Sr2CdAu (space group Amm2) | PBEsol | cell volume V (Z = 2) 247.6 Å³ | volume per atom 30.96 Å³
TbNiC2 (terbium nickel carbide) (space group Amm2, No. 38) | r2SCAN | unit cell volume (Z = 2) 97.36 Å³
Sr5Fe2IrO10 (strontium iron iridium oxide) (space group I4/mmm, No. 139) | PBE+U | unit cell volume 527.4 Å³ | number of atoms in the cell 36
NaCo(CO3)2 (space group R-3c, No. 167) | r2SCAN | cell volume (hexagonal axes, 60 atoms) 582.6 Å³
SrScSn (space group P4/nmm) | r2SCAN | unit-cell volume (Z = 2) 189.6 Å³ | volume per atom 31.60 Å³
Al2Ga2P3As (space group Pm, No. 6) | PBE | unit-cell volume 174.7 Å³ | number of formula units Z 1 | volume per atom 21.83 Å³
BiAl3O6 (space group C2) | LDA | unit-cell volume 265.8 Å³ | number of atoms in the cell 20
TiTa2W3Ru3Sn (space group P4/nmm) | r2SCAN | unit cell volume 317.2 Å³ | number of formula units Z 2 | volume per atom 15.86 Å³
α-scandium | PBEsol | unit cell volume (2 atoms) 47.29 Å³ | volume per atom 23.65 Å³
intermetallic Au7Ni2 (space group P-31m, No. 162) | EAM (force field) | unit cell volume 142.4 Å³ | number of formula units Z 1 | volume per atom 15.82 Å³
Y4GaGe3 (yttrium gallium germanide) (space group Pmm2, No. 25) | r2SCAN | cell volume (8 atoms) 183.8 Å³
GaOF (space group Pmn21, No. 31) | r2SCAN | volume of the unit cell (Z = 2) 63.12 Å³ | volume per atom 10.52 Å³
Pb3S2Se (space group Cmmm, No. 65) | PET-OMAD-S (machine-learned potential) | cell volume 639.5 Å³ | number of atoms in the cell 24
Sc2AlInN4 (scandium aluminum indium nitride) (space group Cm, No. 8) | PBEsol | unit cell volume 173.2 Å³ | number of atoms in the cell 16 | volume per atom 10.82 Å³
InAl3As3Bi (space group Cm, No. 8) | PBEsol | cell volume V (Z = 2) 420.8 Å³ | volume per atom 26.30 Å³
YNiCuSi2 (yttrium nickel copper silicide) (space group I-4m2, No. 119) | LDA | unit cell volume 144.5 Å³ | number of atoms in the cell 10 | volume per atom 14.45 Å³
V2MoCr (space group Fm-3m) | r2SCAN | unit cell volume (Z = 4) 211.9 Å³
Na4LiI5 (space group Immm) | r2SCAN | cell volume 649.5 Å³ | number of formula units Z 2
MnPO4 (manganese(III) phosphate) (space group C2/c, No. 15) | r2SCAN+U | conventional cell volume 264.5 Å³ | number of formula units Z 4 | volume per atom 11.02 Å³
intermetallic Mn3FeNi12 (space group Im-3m, No. 229) | PBEsol | unit cell volume 344.1 Å³ | number of atoms in the cell 32 | volume per atom 10.75 Å³
SnGePI (space group Pmn21, No. 31) | rev-vdW-DF2 | unit-cell volume 221.8 Å³ | number of formula units Z 2
Ca3YMg2C6P4 (space group P3m1, No. 156) | r2SCAN | cell volume V (16 atoms) 282.9 Å³
Y4ZrN5 (yttrium zirconium nitride) (space group C2/m, No. 12) | r2SCAN | volume of the conventional unit cell (Z = 2) 279.8 Å³
W3SiGe5 (space group Fmm2, No. 42) | PBE | conventional cell volume 544.0 Å³ | number of atoms in the cell 36